Calculated properties

We ran r2SCAN on Rb5NbO4F2 [#38] and found that its formation energy relative to the convex hull is 18 meV per atom, its atomization energy per atom is 4.45 eV atom⁻¹ and its crystal density is 3.79 g cm⁻³.

We ran r²SCAN+rVV10 on Tl2BeSiTe4 [#121] and found that its in-plane (ab) hole effective mass is 0.41 m0 and its effective mass of holes in the c direction is 2.2 m0.